Rh2LaNaO6 [Pmn2_1, orthorhombic] by DFT-r2SCAN -> crystallographic density D_x 6.63 g/cm3, energy relative to competing phases 67 meV/atom, cohesive energy 5.04 eV per atom, density of states at the Fermi level 0.36 per eV per atom
ScCrO2 [P2/c] by DFT-r2SCAN -> crystallographic density D_x 4.07 g/cm3, energy relative to competing phases 189 meV/atom, cohesive energy 6.03 eV per atom
ZrTi3N4O2 [Amm2] by DFT-r2SCAN -> crystallographic density D_x 3.576 g/cm3, average nearest-neighbor distance ⟨d_NN⟩ 1.900 Å, lattice constant a 5.406 Å, lattice constant b 5.410 Å, cell length c 10.25 Å, average nearest-neighbor distance around Zr (CN = 5) 2.081 Å
amorphous Si72Al28 oxide by a learned potential -> dens. 2.312 g/cm3, atomic density (N) 69.216 atoms/nm³, mean coordination of the cations 4.042
rock salt YSb by r²SCAN+rVV10 -> crystallographic density D_x 5.92 g/cm3, energy relative to competing phases -293 meV/atom, cohesive energy 4.97 eV per atom, density of states at the Fermi level 0.11 per eV per atom; vs measured: density = 5.97 g/cm³ (cubic), cohesive energy = 911 kJ/mol (heats of formation)
amorphous In–Sn–O (23.5 at.% In, 13.8 at.% Sn and 62.8 at.% O) by r²SCAN+rVV10 (remark: a learned potential made the glass) -> dens. 6.773 g/cm3, elastic modulus 119.102 GPa, average cation coordination 5.711, mean bond distance 2.123 Å, energy of formation ΔE_f -1.778 eV per atom
SbAsO4 [I4_1md, tetragonal] by DFT-PBEsol -> crystallographic density D_x 5.833 g/cm3, average nearest-neighbor distance ⟨d_NN⟩ 1.953 Å, lattice constant a 6.723 Å, cell length c 6.569 Å, mean bond length between the Sb site and its 6 nearest neighbours 2.012 Å
LiBi3O8 [P21/c] by DFT-r2SCAN -> crystallographic density D_x 8.04 g/cm3, energy relative to competing phases 79 meV/atom, cohesive energy 3.63 eV per atom
Ru2ZrSn [Fm-3m] by DFT-r2SCAN -> crystallographic density D_x 10.28 g/cm3, energy relative to competing phases -194 meV/atom, cohesive energy 6.04 eV per atom
BiTeS4 [C2, monoclinic] by r²SCAN+rVV10 -> crystallographic density D_x 4.74 g/cm3, energy relative to competing phases 56 meV/atom, cohesive energy 3.03 eV per atom
Mo6CoIr [Pm-3] by DFT-r2SCAN -> crystallographic density D_x 11.45 g/cm3, average nearest-neighbor distance ⟨d_NN⟩ 2.512 Å, average nearest-neighbor distance around Ir (CN = 12) 2.765 Å, average nearest-neighbor distance around Co (CN = 12) 2.749 Å
Sn3N2 [P-3m1, trigonal] by r²SCAN+rVV10 -> crystallographic density D_x 7.07 g/cm3, cohesive energy 3.59 eV per atom, density of states at the Fermi level 0.245 per eV per atom